Simulation summary

Compound	Space group	Method	Result
BaCdSb2 (barium cadmium antimonide)	I4/mmm, #139	SevenNet-l3i5 (machine-learned potential)	cell volume V (16 atoms) 530.1 Å³; volume per atom 33.13 Å³
Pb2ZrNbO6	R3m	AM05	unit cell volume (hexagonal axes) 421.5 Å³; number of atoms in the cell 30
ZrMoSe4 (zirconium molybdenum selenide)	P2/m, #10	rev-vdW-DF2	cell volume V (6 atoms) 131.9 Å³
MoFeB (molybdenum iron boride)	Pnma, #62	r2SCAN meta-GGA	volume of the unit cell (12 atoms) 126.0 Å³
LaCN2F	P21/m	DFT (PBEsol)	volume of the unit cell (Z = 2) 131.3 Å³
La2ScGaO6 (lanthanum scandium gallium oxide)	P2_1/c, #14	r2SCAN meta-GGA	cell volume V (Z = 2) 251.2 Å³; volume per atom 12.56 Å³
Zr3MoPt2Si3 (zirconium molybdenum platinum silicide)	Amm2, #38	HSE06 hybrid DFT	conventional cell volume (18 atoms) 294.3 Å³
O6Pb2SSe	Pm, #6	MACE-MPA-0 (machine-learned potential)	unit cell volume (Z = 1) 162.9 Å³
Pb4MgSe5 (lead magnesium selenide)	I4, #79	DFT (PBEsol)	cell volume (Z = 2) 539.9 Å³; volume per atom 27.00 Å³
RbAgTiF6	P312	r2SCAN meta-GGA	unit cell volume (9 atoms) 168.7 Å³; volume per atom 18.74 Å³
SSeZr	P3m1, #156	PET-OMAD-S+D3(BJ) (machine-learned potential)	conventional cell volume (Z = 1) 64.47 Å³; volume per atom 21.49 Å³
La2Zn3Hg3Si2 (lanthanum zinc mercury silicide)	C2, #5	SOGGA	unit cell volume 401.6 Å³; number of formula units Z 2